Calculated properties

formula  space group  functional  result
TiMn2O5  Cmc2_1  DFT-HSE06  unit cell volume 362.6 Å³; number of formula units Z 4; volume per atom 11.33 Å³
GaHfSe  P4/nmm  SCAN  volume of the unit cell 110.6 Å³; number of formula units Z 2